Computed values

r2SCAN with HSE06 band edges predicts that Li_Zn in Cd2ZnS3 in Imm2 has an ε(+/0) − E_v of 0.20 eV, an E_c − ε(+/0) of 2.16 eV, an ε(0/-) − E_v of 0.26 eV and an E_c − ε(0/-) of 2.11 eV.